Calculated properties

## MgTa2S4 (space group Imm2), electrons
r²SCAN + spin-orbit coupling results
remark: The undoped crystal's own electrons and holes change the coefficient by 10 μV/K or more up to 10¹⁸ per cm³ at 300 K, up to 10¹⁹ at 600 K and up to 10²⁰ at 900 K, and the second set's often at heavier doping and lower temperature too. Those values hang on the gap, and on giving electrons and holes the same relaxation time. r2SCAN usually makes a gap too narrow. HSE06 gives these bands a gap of 0.48 eV
highest power factor over relaxation time (with a coefficient of at least 100 microvolt per K, 300 K): 16 ×10¹⁰ W/(m K² s)

## PtSe$_{2}$ (space group R$\bar{3}$m)
r²SCAN + spin-orbit coupling results
valence spin splitting: 0.00 meV
valence spin splitting coefficient α: 0.00 eV Å
conduction spin splitting: 0.00 meV
conduction spin splitting coefficient α: 0.00 eV Å

## MgW0.5Mo0.5O4 (space group P2/c), random alloy
HSE06 results
computed band gap with spin-orbit coupling: 4.19 eV
computed least direct gap: 4.21 eV
computed gap bowing: 0.91 eV

## CsLiScBr$_{5}$ (space group C2/c)
r²SCAN + spin-orbit coupling results
valence spin splitting: 0.00 meV
valence spin splitting coefficient α: 0.00 eV Å
conduction spin splitting: 0.00 meV
conduction spin splitting coefficient α: 0.00 eV Å